Computed values

[r²SCAN] hexagonal Pa2OsAl3 [P63/mmc]: cell volume (12 atoms) = 224.0 Å³
[PET-MAD-S 1.6 (machine-learned potential)] trigonal ordered In0.5Ga0.5P [P3m1]: unit cell volume (4 atoms) = 91.80 Å³
[LDA] orthorhombic caesium lead iodide [Cmcm]: unit cell volume (20 atoms) = 834.4 Å³
[GGA-PBE] Mg3SnSe2Te2 [Pmmm]: volume of the unit cell = 209.5 Å³, number of atoms in the cell = 8
[HSE06+D3] cubic ytterbium hexaboride [Pm-3m]: cell volume = 68.53 Å³, number of atoms in the cell = 7, volume per atom = 9.790 Å³
[PET-OMat-S (machine-learned potential)] orthorhombic Fe3O2F4 [Pmn21] (remark: not the ground state): unit-cell volume = 212.4 Å³, number of atoms in the cell = 18, volume per atom = 11.80 Å³
[r²SCAN] cubic Cd3MnSe4 [P-43m]: cell volume V = 223.3 Å³, number of formula units Z = 1
[r²SCAN] Ca7Ge3N2 [Cmmm]: cell volume = 532.8 Å³, number of atoms in the cell = 24, volume per atom = 22.20 Å³
[r²SCAN] CaMg3Ta2N6 [P1]: unit-cell volume = 167.8 Å³, number of formula units Z = 1
[r²SCAN+rVV10] triclinic Al2MoSe4 [P1]: unit cell volume = 974.0 Å³, number of atoms in the cell = 42
[r²SCAN] monoclinic Cd3PCl3 [Pm]: unit-cell volume (Z = 1) = 212.6 Å³, volume per atom = 30.37 Å³
[rev-vdW-DF2] ZnSn3O4 [P4mm]: unit-cell volume (Z = 1) = 141.5 Å³